{"compound": "Os2O2BrCl3", "space_group": "#5", "method": "TM", "remark": "doubtful: it includes the strain energy of another functional's geometry", "energy of mixing from OsOCl2 and OsOBr2 in the Immm structure [meV/atom]": 2.201}